crystal & symmetry & functional & result \\
\hline
Be4Si2O7(OH)2 & Cmc21 & r²SCAN & unit-cell volume (68 atoms) 604.5 Å³; volume per atom 8.890 Å³ \\
γ′-Fe4N & Pm-3m & MACE-MPA-0 (a learned potential that was trained on PBE), at its own relaxed structure and not DFT's & conventional cell volume 53.90 Å³; number of atoms in the cell 5 \\